Simulation summary

When Cs<sub>6</sub>AuPb<sub>8</sub> (#148) is calculated with DFT (r2SCAN), the unit cell volume (hexagonal axes) is 2172 Å³, the number of formula units Z is 3 and the volume per atom is 48.26 Å³.

When Al<sub>3</sub>BN<sub>3</sub>P (#156) is calculated with PBEsol+D3(BJ)-ATM, the conventional cell volume (8 atoms) is 86.15 Å³.

We ran DFT (r2SCAN) on ScPd<sub>5</sub>Zn<sub>4</sub> (#123) and found that its cell volume V (10 atoms) is 147.0 Å³.

When MnPd<sub>2</sub>F<sub>6</sub> (#149) is calculated with r2SCAN+U, the unit-cell volume is 120.4 Å³ and the number of formula units Z is 1.